First-principles data

r²SCAN+rVV10 predicts that C6H15CdN9O3 (Cc, monoclinic) has a conventional cell volume of 1197 Å³ and a number of formula units Z of 4. DFT-LDA gives ordered In0.75Al0.25Sb (Amm2, orthorhombic) a conventional cell volume of 517.7 Å³, a number of atoms in the cell of 16 and a volume per atom of 32.36 Å³. PET-OMAD-S (machine-learned potential) predicts that Tl9ScLa2 (P-3m1, trigonal) has a conventional cell volume (12 atoms) of 317.5 Å³. PET-MAD-S 1.6 (machine-learned potential) predicts that TlHBr (Immm, orthorhombic) has a conventional cell volume of 372.0 Å³ and a number of formula units Z of 4.